r2SCAN run on zirconium nickel silicide Zr3Ni6Si2 [Im-3m] finished: magnitude of the Ni quadrupole coupling constant = 5.22 MHz, highest pure quadrupole resonance frequency of nickel = 2.82 MHz, Vzz(Si) = 1.87 ×10²¹ V/m², Si-site field-gradient asymmetry parameter = 0.00